[r2SCAN] F6 Rh1 Yb1 (Fm-3m): magnitude of the spin contribution to the ytterbium magnetic moment in the presence of SOC = 0.84 Bohr magnetons, net spin magnetic moment including spin–orbit interaction = 0.91 μB per formula unit
[r2SCAN with HSE06 band edges] Al2 B2 Ba1 O7 (R32), Si(Al): zero-phonon line for hole capture in charge state 0 = 4.99 eV, Franck–Condon shift for hole capture at charge 0 = 2.51 eV, mean energy of the phonons coupled to hole capture by a centre of charge 0 = 94 meV, classical barrier for nonradiative hole capture in charge state 0 = 0.62 eV, PL band maximum ħω_max for radiative capture of a VBM hole in charge state 0 = 2.49 eV, full width at half maximum of the emission band at 300 K for hole capture at charge 0 = 1.17 eV
[PBE0] zinc-blende BN, Si(B)–O(N) center: association energy (isolated defects minus complex) for (O(N)–Si(B))^{2+} formed from O(N)^{+} + Si(B)^{+} = -0.93 eV, association energy (isolated defects minus complex) for (O(N)–Si(B))^{0} formed from O(N)^{-} + Si(B)^{+} = 2.03 eV
[r2SCAN] Cr2 Ge2 La2 N1 (C2/m): La 5d PDOS per atom integrated over occupied states = 2.0, centre of gravity of the occupied La 5d states with respect to the Fermi energy = -2.31 eV, La 4f PDOS per atom integrated over occupied states = 0.2, centre of gravity of the occupied La 4f states with respect to the Fermi energy = -1.79 eV, Cr 3d PDOS per atom integrated over occupied states = 4.8, centre of gravity of the occupied Cr 3d states with respect to the Fermi energy = -1.91 eV
[r2SCAN] Ni1 Pt2 V1 (Pmmn): bulk modulus B = 263 GPa
[r2SCAN] Hf1 Ni1 Si2 (P4/nmm), Fe(Ni), substituted fraction x = 1/8: substitution energy = 0.66 eV
[HSE06] Ca2 K3 Nb1 O6 (C2/m): calculated smallest direct band-gap energy E_g,dir = 5.27 eV, bandgap calculated with spin–orbit coupling (SOC) = 5.23 eV
[r2SCAN+rVV10] Pt2 S6 Sb1 (C2/m): E_f = -0.34 eV per atom